DFT results

* Ba2MnTeO6 (space group Fm-3m): r2SCAN unit-cell volume 554.8 Å³, number of formula units Z 4
* Ca5(BO3)3F (space group Cm): SCAN conventional cell volume (36 atoms) 448.6 Å³
* TiMoS4 (space group P-1): rVV10 unit-cell volume 112.8 Å³, number of formula units Z 1, volume per atom 18.81 Å³
* LiGe3N4 (space group Pbca): r²SCAN+rVV10 volume of the conventional unit cell 746.2 Å³, number of formula units Z 8
* rock salt mercury monoxide (space group Fm-3m): PBE unit cell volume (Z = 4) 119.2 Å³
* PtAuBiSn (space group P3m1): AM05 volume of the conventional unit cell 90.39 Å³, number of atoms in the cell 4, volume per atom 22.60 Å³
* HgCd3SeTe3 (space group R3m): SevenNet-0 (machine-learned potential) volume of the conventional unit cell (hexagonal axes, 24 atoms) 841.1 Å³
* platinum monosilicide (space group Fm-3m): SevenNet-0 (machine-learned potential) cell volume V 127.1 Å³, number of formula units Z 4
* Ti2TaMo2 (space group R-3m): EAM (force field) cell volume (hexagonal axes, Z = 3) 253.6 Å³
* tetragonal silver gallium disulfide: SCAN unit cell volume (Z = 4) 341.8 Å³
* NaLiCo2O3 (space group P212121): PBE+U volume of the unit cell (Z = 4) 329.6 Å³
* SnGeSe2 (space group R-3m): CHGNet 0.3.0 (machine-learned potential) volume of the conventional unit cell (hexagonal axes) 301.6 Å³, number of formula units Z 3, volume per atom 25.14 Å³
* half-Heusler LiCdSb: MS0 unit cell volume (Z = 4) 290.4 Å³
* Zn2O (space group Cmc21): r2SCAN conventional cell volume 2050 Å³, number of formula units Z 52
* sulfurous anhydride (space group P42/mbc): rVV10 unit cell volume (Z = 8) 344.3 Å³
* PdB (space group Cmcm): r2SCAN unit cell volume (Z = 4) 83.60 Å³
* chlorine(V) fluoride (space group Cmc21): r²SCAN+rVV10 cell volume (Z = 4) 320.4 Å³
* Cd3SeSTe (space group C2221): PBEsol volume of the unit cell (Z = 4) 690.8 Å³
* AuTl2As (space group Cmcm): r2SCAN volume of the unit cell 445.4 Å³, number of formula units Z 4
* Sc2CoAg (space group P4/mmm): r2SCAN volume of the conventional unit cell 71.14 Å³, number of atoms in the cell 4
* 3R-NbS2 (space group R3m): rev-vdW-DF2 unit cell volume (hexagonal axes) 173.6 Å³, number of atoms in the cell 9
* LaPtSi (space group Fdd2): PBEsol cell volume V 518.2 Å³, number of formula units Z 8
* Ag3Au3Sn2 (space group R3m): PBEsol unit cell volume (hexagonal axes) 445.5 Å³, number of atoms in the cell 24
* ZnGa2SiAs2P2 (space group Fmm2): SCAN+rVV10 cell volume V 657.6 Å³, number of formula units Z 4
* chalcopyrite CdGeAs2 (space group I-42d): SevenNet-0+D3(BJ) (machine-learned potential) unit cell volume 405.0 Å³, number of formula units Z 4
* PbSi7C8 (space group F-43m): PBEsol unit cell volume (Z = 4) 715.1 Å³
* CaLaAlS4 (space group P21/m): PBEsol conventional cell volume (Z = 2) 315.9 Å³
* CdAg (space group Pm-3m): PET-MAD-S 1.6 (machine-learned potential) volume of the conventional unit cell 37.53 Å³, number of formula units Z 1, volume per atom 18.77 Å³
* TiTaRuCo3 (space group R3m): PBEsol volume of the unit cell (hexagonal axes, 18 atoms) 228.7 Å³, volume per atom 12.70 Å³
* tetragonal lead(II) titanate (space group P4mm): r2SCAN unit-cell volume 66.20 Å³, number of atoms in the cell 5
* ordered Sc0.6In0.4N (space group C2/m): PBE cell volume V (20 atoms) 242.4 Å³
* LaPt3Zn2 (space group P6/mmm): WC volume of the conventional unit cell 106.4 Å³, number of atoms in the cell 6